Simulation summary

Calculations on Y2MgBe2Si2O10 in P21/c with r²SCAN yield a unit cell volume (Z = 2) of 362.8 Å³.